Computed values

compound  symmetry  functional  result
trigonal Ta5Cr  P-3m1  BEEF-vdW  unit-cell volume 103.8 Å³; number of formula units Z 1
thortveitite-type scandium digermanate  C2/m  HSE06 hybrid DFT  unit-cell volume 274.9 Å³; number of atoms in the cell 22
tetragonal Fe5Mn3  I4/mmm  MACE-MPA-0 (machine-learned potential)  unit-cell volume 178.7 Å³; number of atoms in the cell 16
orthorhombic Pb3MgSeTe3  Amm2  r2SCAN meta-GGA  unit-cell volume 517.7 Å³; number of formula units Z 2
triclinic MgGa2S3Te  P1  DFT-LDA  unit-cell volume (Z = 1) 164.6 Å³
CaPd2Al3  P6/mmm  r2SCAN meta-GGA  unit-cell volume (Z = 1) 107.4 Å³
cubic LiLu2Ir  Fm-3m  r2SCAN meta-GGA  unit-cell volume (16 atoms) 309.3 Å³
rhombohedral NaH6TeO6F  R3  PET-OMAD-S (machine-learned potential)  unit-cell volume (hexagonal axes, 45 atoms) 424.5 Å³; volume per atom 9.433 Å³
triclinic gallium(I) oxide  P-1  r2SCAN meta-GGA  unit-cell volume 1135 Å³; number of atoms in the cell 72
cubic MoRuNiAl  F-43m  r²SCAN+rVV10  unit-cell volume (16 atoms) 215.2 Å³; volume per atom 13.45 Å³
cubic AgPdCrF6  F-43m  r²SCAN+U  unit-cell volume 527.0 Å³; number of atoms in the cell 36
Sc3ZrN  P63/mmc  r2SCAN meta-GGA  unit-cell volume (20 atoms) 381.6 Å³
TiNiGe  Pnma  HSE06 hybrid DFT  unit-cell volume 163.4 Å³; number of atoms in the cell 12
hcp Cd  P63/mmc  PET-OMAD-S (machine-learned potential)  unit-cell volume 41.93 Å³; number of atoms in the cell 2
rhombohedral PbCd4S3Se2  R3m  PET-OMAD-S (machine-learned potential)  unit-cell volume (hexagonal axes) 828.9 Å³; number of atoms in the cell 30; volume per atom 27.63 Å³
rhombohedral potassium hexafluorobromate(V)  R-3m  SevenNet-l3i5 (machine-learned potential)  unit-cell volume (hexagonal axes, 24 atoms) 407.4 Å³; volume per atom 16.98 Å³
orthorhombic IrCoAl4  Cmmm  DFT (PBEsol)  unit-cell volume 189.3 Å³; number of formula units Z 2
hexagonal Lu2ReAl3  P63/mmc  r2SCAN meta-GGA  unit-cell volume 222.7 Å³; number of formula units Z 2; volume per atom 18.56 Å³
half-Heusler TiPtSn  F-43m  HSE06 hybrid DFT  unit-cell volume (Z = 4) 234.4 Å³; volume per atom 19.53 Å³
BaPbSn2O6  P4/mmm  MACE-MPA-0 (machine-learned potential)  unit-cell volume 143.3 Å³; number of formula units Z 1
trigonal Mg4S3Te  P3m1  MACE-MPA-0 (machine-learned potential)  unit-cell volume 207.3 Å³; number of formula units Z 1
hcp copper  P63/mmc  SCAN  unit-cell volume (2 atoms) 22.82 Å³; volume per atom 11.41 Å³
orthorhombic Zn3AsTe2  Pbca  r²SCAN+rVV10  unit-cell volume (48 atoms) 1145 Å³
orthorhombic ordered Mo0.5W0.5  Cmmm  DFT (PBEsol)  unit-cell volume (4 atoms) 62.19 Å³
K2MnCl4Br2  I4/mmm  MACE-MPA-0 (machine-learned potential)  unit-cell volume (Z = 2) 524.8 Å³; volume per atom 29.15 Å³
trigonal HfNbCN  P3m1  PET-OMAD-S (machine-learned potential)  unit-cell volume 44.82 Å³; number of formula units Z 1
monoclinic NiAu2Sn4  C2/m  SevenNet-0 (machine-learned potential)  unit-cell volume 316.5 Å³; number of atoms in the cell 14
tetragonal WRh2Ni  I4/mmm  OFR2  unit-cell volume 106.1 Å³; number of formula units Z 2; volume per atom 13.27 Å³
rhombohedral LaAgNiZn  R3m  HSE06 hybrid DFT  unit-cell volume (hexagonal axes) 247.0 Å³; number of atoms in the cell 12; volume per atom 20.58 Å³
orthorhombic HgZn4S4Se  Imm2  Stillinger-Weber (force field)  unit-cell volume (20 atoms) 429.5 Å³
hexagonal Sc2Sn  P63/mmc  WC  unit-cell volume 131.8 Å³; number of formula units Z 2
orthorhombic TiCoNi2  Ama2  r2SCAN meta-GGA  unit-cell volume 183.4 Å³; number of formula units Z 4; volume per atom 11.46 Å³